Computed values

compound	symmetry	theory	surface energy per unit area [J/m2]
(31-1) Ca3YAlTi3O12 surface	Pc, No. 7	r²SCAN	1.4